Calculated properties

* B2 CsBr: B3LYP θ_D 112 K [measured: Debye temperature 136 K (from elastic constants)]
* In2VO5 (Pna2_1, No. 33): PBEsol+U stiffness coefficient c11 245 GPa, stiffness coefficient c12 116 GPa, stiffness coefficient c13 132 GPa, stiffness coefficient c22 257 GPa, stiffness coefficient c23 146 GPa, stiffness coefficient c33 334 GPa
* Ba2BiCoO6(001) slab (I4/mmm, No. 139), top layer O, then 2 Ba and, on the other side, top layer BiCoO4, then O: r2SCAN meta-GGA mean surface energy γ 0.85 J/m^2, average tensile surface stress (τ_11 + τ_22)/2 2.5 N/m
* Cs2Co(CO3)2 (C2/m): r2SCAN+U+rVV10 formation energy relative to the convex hull 70 meV/atom, density ρ 4.53 g/cm3
* Tl2PbVCl6 (P-1, No. 2): r2SCAN+U+rVV10 net spin moment 0.00 μ_B/atom
* RbPdF6(11-20) slab (R-3m, No. 166), film thickness 11.6 Å: DFT (PBEsol) surface energy per unit area 0.08 J/m^2
* HfTe2S6 (C2/m, No. 12): r2SCAN+rVV10 formation energy relative to the convex hull 82 meV/atom, E_coh 3.89 eV/atom, density ρ 4.75 g/cm3, ΔE_f with SOC -0.526 eV/atom
* CaAuGaAl (C2/m, No. 12): r2SCAN meta-GGA Im ε_inter at ħω = 0.5 eV 33, Im ε_inter at ħω = 0.75 eV 30, Im ε_inter at ħω = 1 eV 22, Im ε_inter at ħω = 1.25 eV 21, Im ε_inter at ħω = 1.5 eV 23, Im ε_inter at ħω = 2 eV 23
* HfNbPtS6 (P3m1, No. 156): HSE06 hybrid DFT (remark: doubtful: it includes the strain energy of another functional's geometry) formation enthalpy -1.07 eV/atom
* Li2EuGeS4(100) slab (I-42m, No. 121), top layer 2 S, then Li2EuGe, from the bulk band edges: HSE06 hybrid DFT surface ionization potential 6.25 eV
* Na6TeO6 (R-3, No. 148): r2SCAN meta-GGA volume per atom 12.9 A^3/atom
* V2S3 (R-3c, No. 167), under 2 GPa pressure: HISS density of states within about 0.2 eV of the Fermi energy 0.174 states/eV per atom